Simulation summary

| compound | symmetry | theory | result |
|---|---|---|---|
| Ca2MnN2 | C2/m | DFT-r2SCAN | cell volume 311.6 Å³; number of formula units Z 4 |
| In3AsSb2 | I-4m2, No. 119 | r2SCAN+D3(BJ) | unit cell volume (Z = 2) 388.9 Å³; volume per atom 32.41 Å³ |
| sphalerite (ZnS) | - | DFT-PBEsol | cell volume V (8 atoms) 153.9 Å³; volume per atom 19.24 Å³ |
| chalcopyrite InLiS2 | I-42d, No. 122 | r2SCAN+rVV10 | volume of the conventional unit cell 359.2 Å³; number of formula units Z 4 |
| GaInPbO4 | Imma, No. 74 | DFT-HSE06 | volume of the unit cell (Z = 4) 383.9 Å³; volume per atom 13.71 Å³ |
| Mn2Sm | Cmcm, No. 63 | DFT-r2SCAN | cell volume 491.3 Å³; number of formula units Z 8 |
| ZrSi2N4 | P6_1, No. 169 | DFT-r2SCAN | unit cell volume (42 atoms) 505.3 Å³ |
| Sn2Ni3Sb2 | Cm, No. 8 | DFT-r2SCAN | unit cell volume 253.4 Å³; number of formula units Z 2 |
| W6CoP2 | P-4m2 | DFT-r2SCAN | unit cell volume 131.2 Å³; number of atoms in the cell 9 |
| WSTe | P-3m1, No. 164 | PBE+D3(BJ) | unit cell volume (Z = 2) 123.4 Å³ |
| BeP2 | Pna2_1, No. 33 | DFT-r2SCAN | cell volume 197.0 Å³; number of atoms in the cell 12 |
| SnHfSe3 | Pnma, No. 62 | r2SCAN+rVV10 | unit cell volume (20 atoms) 536.8 Å³ |
| GaRuV6 | Pm-3, No. 200 | DFT-r2SCAN | conventional cell volume 106.6 Å³; number of atoms in the cell 8; volume per atom 13.33 Å³ |
| Ho3VO6 | R-3 | r2SCAN+U | unit cell volume (hexagonal axes) 801.0 Å³; number of formula units Z 6 |
| AuLaS2 | C2/m, No. 12 | r2SCAN+D3(BJ) | volume of the unit cell 220.3 Å³; number of formula units Z 2 |
| SnPbBa2O6 | C2/m, No. 12 | PET-MAD-S 1.6+D3(BJ) (machine-learned potential) | volume of the conventional unit cell (20 atoms) 297.2 Å³ |